{"formula": "Hf₄Ni₂S", "sg": "C2/m", "xc": "r2SCAN", "mean Bader charge (Hf) [e]": 1.28, "mean Bader charge (Ni) [e]": -1.71, "mean Bader charge (S) [e]": -1.71}
{"formula": "Mo₄ZnAlC₂", "sg": "P-6m2", "xc": "r2SCAN", "mean Bader charge (Mo) [e]": 0.61, "mean Bader charge (Zn) [e]": -0.17, "mean Bader charge (Al) [e]": 0.65, "mean Bader charge (C) [e]": -1.46}
{"formula": "La2O2(CO3)", "sg": "C2/c", "xc": "r2SCAN", "mean Bader charge (La) [e]": 2.18, "mean Bader charge (C) [e]": 2.38, "mean Bader charge (O) [e]": -1.35}
{"formula": "ordered Zr₀.₅Ti₀.₅As", "sg": "P6₃mc", "xc": "r2SCAN", "mean Bader charge (Zr) [e]": 1.63, "mean Bader charge (Ti) [e]": 1.46, "mean Bader charge (As) [e]": -1.55}
{"formula": "geikielite (magnesium metatitanate)", "xc": "r2SCAN", "mean Bader charge (Mg) [e]": 1.76, "mean Bader charge (Ti) [e]": 2.32, "mean Bader charge (O) [e]": -1.36}
{"formula": "BiTa₃O₉", "sg": "P2₁/m", "xc": "r2SCAN", "mean Bader charge (Bi) [e]": 2.08, "mean Bader charge (Ta) [e]": 3.05, "mean Bader charge (O) [e]": -1.25}
{"formula": "K₂PbVCl₆", "sg": "P-1", "xc": "r2SCAN+U+rVV10", "mean Bader charge (K) [e]": 0.88, "mean Bader charge (Pb) [e]": 1.34, "mean Bader charge (V) [e]": 1.46, "mean Bader charge (Cl) [e]": -0.76}
{"formula": "Sr₂SiSe₂S₂", "sg": "P2₁/m", "xc": "r2SCAN+rVV10", "mean Bader charge (Sr) [e]": 1.56, "mean Bader charge (Si) [e]": 2.50, "mean Bader charge (Se) [e]": -1.35, "mean Bader charge (S) [e]": -1.45}